DFT results

formula  symmetry  method  lowest zone-center optical phonon frequency (negative if imaginary) [cm-1]
TaRuRhAl  P4mm  GGA-PBEsol  128.0